Calculated properties

[a learned potential, harmonic, on a structure that the potential relaxed and DFT didn't] KNaLi2S2O8 (P3): edge ratio ν_high/ν_low of the lowest-lying vibrational band gap predicted by an ML potential (1 for a gapless spectrum) = 1.03, ZPE (MLIP) = 86.1 meV/atom, harmonic lattice entropy at 298 K from ML force field phonons = 267 J/(mol K)
[PET-OMAD-S (machine-learned potential)] rubidium lanthanum sulfide RbLaS2 (R-3m): minimum optical phonon frequency ω_min at the Γ point (imaginary modes negative) = 68.91 1/cm, coefficient of linear expansion at room temperature averaged over the three principal axes = 20.84 10⁻⁶/K, linear thermal expansion coefficient perpendicular to the c axis at room temperature = 15.98 10⁻⁶/K, linear thermal expansivity along c at room temperature = 30.54 10⁻⁶/K, mode-averaged Grüneisen parameter at room temperature = 1.496, Cp (300 K) = 99.04 J/(mol K)
[PBEsol, quasi-harmonic to first order, at constant pressure, with the electrons' part, if any] Cs2Ba3GeCl4 (Immm): molar heat capacity Cp at room temperature using the PBEsol functional = 260 J/(mol K)
[PET-MAD, harmonic (on a structure that the potential relaxed and DFT didn't)] potassium zinc telluride K2ZnTe2 (I4/mmm): edge ratio ν_high/ν_low of the lowest-lying vibrational band gap predicted by an ML potential (1 for a gapless spectrum) = 1.1, ZPE (MLIP) = 17.7 meV/atom, harmonic lattice entropy at 298 K from ML force field phonons = 254.0 J/(mol K), lattice specific heat Cv at 298 K (harmonic phonons, ML potential) = 121.5 J/(mol K)
[PBEsol, harmonic] TiCuSn (P63mc), element: Sn: upper bound over lower bound of the lowest phononic bandgap from DFT-PBEsol (taken as 1 without a gap) = 1.11, harmonic ZPVE at the GGA-PBEsol level = 30.0 meV/atom, S_vib (298 K, PBEsol) = 103.2 J/(mol K), PBEsol harmonic phonon heat capacity CV at 298 K = 70.8 J/(mol K), mean vibration frequency ⟨ω⟩ of tin atoms with the PBEsol functional = 140 1/cm, PBEsol rms displacement of Sn along one axis at 298 K = 0.080 Å
[a learned potential, harmonic, at constant volume, on a structure that the potential relaxed and DFT didn't] TlAl2TeBr5 (Pm): lattice specific heat Cv at 298 K (harmonic phonons, ML potential) = 210.6 J/(mol K)
[PBEsol, harmonic] H3OF (Cc): upper bound over lower bound of the lowest phononic bandgap from DFT-PBEsol (taken as 1 without a gap) = 1.21, harmonic ZPVE at the GGA-PBEsol level = 200.0 meV/atom, S_vib (298 K, PBEsol) = 65.5 J/(mol K), PBEsol harmonic phonon heat capacity CV at 298 K = 52.5 J/(mol K)
[PBEsol] GaAlN2 (R3m): minimum optical phonon frequency ω_min at the Γ point (imaginary modes negative) = 175.4 1/cm, coefficient of linear expansion at room temperature averaged over the three principal axes = 3.542 10⁻⁶/K, linear thermal expansion coefficient perpendicular to the c axis at room temperature = 3.531 10⁻⁶/K, linear thermal expansivity along c at room temperature = 3.565 10⁻⁶/K, mode-averaged Grüneisen parameter at room temperature = 0.827, Cp (300 K) = 66.20 J/(mol K)